With r2SCAN, we obtain for Y2PdAl8 in P4/mmm a worst-axis ρ_0λ of 34.6 ×10⁻¹⁶ Ω m².

With HSE06, we obtain for the hafnium self-interstitial in Hf2ON2 in P1 (remark: further charges may be stable) a trap level E_t − E_v (+/0) of 2.80 eV, a trap depth E_c − E_t (+/0) of 0.35 eV, a trap level E_t − E_v (0/3−) of 3.11 eV, a trap depth E_c − E_t (0/3−) of 0.05 eV, a trap level E_t − E_v (3−/4−) of 3.14 eV and a trap depth E_c − E_t (3−/4−) of 0.02 eV.

With HSE06 with spin–orbit coupling, we obtain for Cu4SiP8 in I41/a a Seebeck coefficient S of the undoped material at 900 K of -215 uV/K.

With r2SCAN, we obtain for ZnNi3YB in P6/mmm a n(Y 4d) per atom summed over filled states of 2.3, a centroid of the occupied Y 4d PDOS (E_F = 0) of -2.94 eV, a n(Ni 3d) per atom summed over filled states of 8.8, a centroid of the occupied Ni 3d PDOS (E_F = 0) of -2.46 eV, a n(Zn 3d) per atom summed over filled states of 9.9 and a centroid of the occupied Zn 3d PDOS (E_F = 0) of -7.54 eV.

With r2SCAN, we obtain for the (2-1-16) NbLiF6 surface in R-3 (half a layer of F termination above F, 2 F, LiNb, half a layer of F and F, from the bulk band edges) a valence band maximum below the vacuum level of 10.9 eV.

With r2SCAN+rVV10, we obtain for Mo2N (100) on NbIr (100) a work of separation of 3.98 J/m2, a shortest distance across the interface of 2.13 angstrom and a Φ(Mo2N) − Φ(NbIr) of -0.47 eV.

Calculations on ZnCuLa2As2O2 in P-4m2 with r2SCAN yield a V_zz(As) of -8.88 ×10²¹ V/m², an EFG asymmetry (As) of 0.27, an absolute value of eQV_zz/h at the arsenic nucleus of 66.8 MHz and an As NQR frequency ν_NQR (highest line) of 33.8 MHz.

With r2SCAN+rVV10, we obtain for C14H26CdN2O14S2 in P-1 an effective hole mass parallel to a of 1.0 mₑ and an effective mass of holes at 5° to the ac-plane normal of 33 mₑ.